crystal, space group, system, method, remark, result
cesium thallium fluoride Cs₄TlF₅, #79, -, r2SCAN shifted to the HSE06 gap+SOC, -, photon energy at which the direct absorption coefficient reaches 1 μm⁻¹ 5.54 eV; calculated absorption onset relative to the band gap 0.04 eV; photon energy at which the direct absorption coefficient reaches 10 μm⁻¹ 5.54 eV; direct optical absorption coefficient α at λ = 589 nm 0.00 per μm; ideal solar conversion efficiency of a 0.5 micron thick PV cell without phonon-assisted absorption 0.0 %
barium mercury beryllium fluoride BaHgBe₂F₈, #12, -, r2SCAN, -, V/N 14.3 Å³/atom
Pd₆InSn intermetallic, #123, -, r2SCAN, -, interband imaginary permittivity ε″ at 3 eV 11; interband imaginary permittivity ε″ at 5 eV 5.1
Ca₁₆O₃₂OsSi₇, #8, -, r2SCAN, -, incompressibility 96 GPa
barium calcium sulfide Ba₃CaS₄, #65, -, r2SCAN+rVV10, -, incompressibility 49 GPa
chromium titanium vanadium oxide CrTiVO₆, #102, -, r2SCAN+U, -, μ_Cr 2.32 μ_B; μ_Ti 0.04 μ_B; μ_V 0.20 μ_B
Be2Si2PSb3, C2, -, MACE-MPA-0 (machine-learned potential), -, V/N 22.7 Å³/atom
hexagonal NbN(10-10) deposited on γ′-Cu₃Al(100), -, -, r2SCAN+rVV10, -, ideal work of separation 2.07 J m⁻²; closest atomic contact across the interface 1.94 Å; ΔΦ (NbN relative to Cu₃Al) 0.462 eV
Hf4CuAlN2, P-6m2, -, r2SCAN, -, avg. Im ε_inter for λ from 800 to 2500 nm 33
CoNi₅Al intermetallic, #107, -, revTPSS, doubtful: it includes the strain energy of another functional's geometry, enthalpy of formation -0.13 eV/atom
ScZr₂Ga₆ intermetallic, #191, -, r2SCAN, -, CIELAB lightness L* 77; CIELAB a* -1; b* (CIELAB color) 4; C* value in CIELAB color space 4
Sr₄In₂Ga intermetallic, -, "(10-11) film, film thickness ~14 Å, plane indexed on the ordered lattice, Ca replacing the outermost Sr atoms", optB88-vdW, -, DOS near E_F (about ±0.2 eV) 0.910 states/eV per atom
Rb4MnSbCl12, P4/mmm, -, r2SCAN+U+rVV10, -, in-plane (ab) hole effective mass 4.8 mₑ
Pt₂Ag₄Ga intermetallic, #139, -, r2SCAN, -, enthalpy of formation -0.25 eV/atom
RuSn₂ intermetallic, #140, -, LDA, -, DOS near E_F (about ±0.4 eV) 0.688 states/eV per atom
scandium zirconium gallium carbide ScZr₂GaC, #123, -, r2SCAN, -, Bader volume averaged over Sc sites 11.4 Å3; Bader volume averaged over Zr sites 16.3 Å3; Bader volume averaged over Ga sites 30.7 Å3; Bader volume averaged over C sites 15.3 Å3
xenotime-type AsHoO₄, -, -, r2SCAN, -, incompressibility 148 GPa
rubidium potassium thallium chloride Rb₂KTlCl₄, #10, -, r2SCAN, -, average distance from the Cl site to its 6 nearest neighbors 3.246 Å
"tetragonal CuInSe₂(110) on a tetragonal AlInP₂(112) [zincblende (110)] substrate, coincidence cell 2", -, -, r2SCAN+rVV10 with HSE06 band edges, not checked against measurements, valence-band offset (CuInSe₂ minus AlInP₂) 0.37 eV; conduction-band offset (CuInSe₂ minus AlInP₂) -1.08 eV
amorphous Al₂₅Si₁₂.₅O₆₂.₅ (at.%), -, "O interstitial, average over sites", HSE06, this method failed its lab check; a learned potential made the glass; HSE06 spreads holes too much in silica, E(0/2-) - E_VBM 2.21 eV; E_CBM - E(0/2-) 3.53 eV
barium palladium phosphide Ba₃Pd₄P₄, #12, -, r2SCAN, -, interband imaginary permittivity ε″ at 3 eV 6.5; interband imaginary permittivity ε″ at 5 eV 6.8
Ca3InP3, Pnma, "Li on Ca's site, site 4c at 0.27 0.25 0.29", DD-RSH-CAM, further charges may be stable, E(0/-) - E_VBM 0.12 eV; E_CBM - E(0/-) 1.70 eV
CrFeRh intermetallic, #107, -, r2SCAN, -, incompressibility 161 GPa
Ba₄Ag intermetallic, #221, -, r2SCAN, -, CIELAB lightness L* 80; CIELAB a* 9; b* (CIELAB color) -5; C* value in CIELAB color space 11